Computed values

Crystal; Space group; Functional; Atomic volume [Å^3/atom]
Rb₂BrClF₈; Immm, #71; r2SCAN; 17